DFT results

compound; space group; method; result
tetragonal BaGa4; #139; MS-B86bl; "unit-cell volume 228.3 Å³; number of atoms in the cell 10"
orthorhombic Hf2ZrTiO8; #21; r²SCAN; "unit-cell volume 320.8 Å³; number of formula units Z 2"
triclinic K3ZnF6; #2; vdW-DF-C09; unit-cell volume (Z = 1) 161.9 Å³
TaSbSe5; I4mm; GGA-PBEsol; unit-cell volume (14 atoms) 625.1 Å³
monoclinic GeP2Br2; #4; r2SCAN+rVV10; unit-cell volume (20 atoms) 538.4 Å³
delafossite CuAlO2; R-3m; HSE; unit-cell volume (hexagonal axes, 12 atoms) 119.5 Å³
tetragonal RhPdZnAl; #99; LDA; "unit-cell volume 52.66 Å³; number of atoms in the cell 4"
trigonal HfSiC2; #156; GGA-PBEsol; "unit-cell volume 103.6 Å³; number of atoms in the cell 8"